First-principles data

With DFT (r2SCAN), we obtain for AlNbO6Sr2 (I4/m) (-2.4% uniaxial strain parallel to [110]) (remark: doubtful) a lowest zone-center optical phonon frequency (negative if imaginary) of -38.73 cm-1, a mean high-frequency relative permittivity of 4.235 and an isotropically averaged refractive index n(λ → ∞) of 2.058.
Calculations on MoInZn2 (P4/mmm) with DFT (PBEsol) yield a lowest zone-center optical phonon frequency (negative if imaginary) of 24.39 cm-1.
Calculations on BaSe5Y2Zn (I4/mcm) with PET-MAD-S 1.6 (machine-learned potential) yield a lowest zone-center optical phonon frequency (negative if imaginary) of 55.71 cm-1.
Calculations on Be4CdS2Se3 (Imm2) (-3% uniaxial strain parallel to [010]) with DFT (r2SCAN) yield a lowest zone-center optical phonon frequency (negative if imaginary) of 48.45 cm-1, a mean high-frequency relative permittivity of 5.673 and an isotropically averaged refractive index n(λ → ∞) of 2.382.
Calculations on LaInF6 (Fm-3m) (-1% biaxial strain in the (001) plane) with PET-MAD-S 1.6 (machine-learned potential) yield a lowest zone-center optical phonon frequency (negative if imaginary) of -70.77 cm-1.
With DFT (PBEsol), we obtain for W3Mo (Cmmm) (on the lattice of W3Cr) a lowest zone-center optical phonon frequency (negative if imaginary) of 107.2 cm-1.
With CHGNet 0.3.0 (machine-learned potential), we obtain for Sc2HfVO (P4/mmm) (remark: not the ground state) a lowest zone-center optical phonon frequency (negative if imaginary) of 70.30 cm-1.
With DFT (PBEsol), we obtain for BiGaPTl (Cc) a lowest zone-center optical phonon frequency (negative if imaginary) of 23.61 cm-1.